First-principles data

Q: What does r2SCAN+rVV10 give for KScGe2Br8 in P-1?
A: The in-plane electron mass is 1.3 m_e, the density-of-states mass of conduction electrons is 3.3 m_e, the effective density of states at the conduction band edge at room temperature is 1.5e+20 cm⁻³, the gap to the next-higher conduction band is 0.10 eV, the effective mass of holes is 3.1 m_e and the in-plane effective mass of holes is 3.1 m_e.

Task: estimate the r2SCAN+U+rVV10 result for TiCl₂ in Pc.
Answer: in-plane electron mass 2.8 m_e, density-of-states mass of conduction electrons 6.6 m_e, effective density of states at the conduction band edge at room temperature 4.2e+20 cm⁻³, gap to the next-higher conduction band in the same spin channel 0.44 eV, effective mass of holes 4.7 m_e and in-plane effective mass of holes 3.1 m_e

Q: What does r2SCAN+rVV10 give for KHg₂F₈ in C2/m?
A: The in-plane electron mass is 18 m_e, the density-of-states mass of conduction electrons is 11 m_e, the effective density of states at the conduction band edge at room temperature is 9.3e+20 cm⁻³, the gap to the next-higher conduction band in the same spin channel is 0.30 eV, the effective mass of holes is 13 m_e and the in-plane effective mass of holes is 10 m_e.

Q: What does r2SCAN+rVV10 give for PuSbI6 in C2?
A: The in-plane electron mass is 36 m_e, the density-of-states mass of conduction electrons is 15 m_e, the effective density of states at the conduction band edge at room temperature is 1.4e+21 cm⁻³, the gap to the next-higher conduction band in the same spin channel is 0.00 eV, the energy offset to the CBM of the other spin channel is 1.11 eV and the valence band DOS mass is 20 m_e.

Task: estimate the r2SCAN+rVV10 result for ScBr2Cl in C2/m.
Answer: in-plane electron mass 2.2 m_e, density-of-states mass of conduction electrons 3.8 m_e, effective density of states at the conduction band edge at room temperature 1.8e+20 cm⁻³, gap to the next-higher conduction band 0.00 eV, effective mass of holes 1.3 m_e and in-plane effective mass of holes 1.5 m_e

Q: What does r2SCAN+rVV10 give for YVSeS₃ in P1̄?
A: The in-plane electron mass is 1.6 m_e, the density-of-states mass of conduction electrons is 3.8 m_e, the effective density of states at the conduction band edge at room temperature is 1.8e+20 cm⁻³, the gap to the next-higher conduction band is 0.26 eV, the effective mass of holes is 1.9 m_e and the in-plane effective mass of holes is 1.6 m_e.

Q: What does r2SCAN+rVV10 give for TlF in Pbcm?
A: The in-plane electron mass is 0.33 m_e, the density-of-states mass of conduction electrons is 1.0 m_e, the effective density of states at the conduction band edge at room temperature is 2.6e+19 cm⁻³, the gap to the next-higher conduction band is 0.00 eV, the effective mass of holes is 2.3 m_e and the in-plane effective mass of holes is 2.1 m_e.

Task: estimate the r2SCAN+rVV10 result for Tm(OH)₂Cl in P2₁/m.
Answer: in-plane electron mass 1.0 m_e, density-of-states mass of conduction electrons 1.0 m_e, effective density of states at the conduction band edge at room temperature 2.7e+19 cm⁻³, gap to the next-higher conduction band 0.72 eV, effective mass of holes 1.5 m_e and in-plane effective mass of holes 1.2 m_e